HSE06 with spin–orbit coupling predicts that BaLaCuTeS2 (Cmcm) has an intrinsic σ/τ at 900 K of 0.00031 ×10¹⁸ per Ω m s.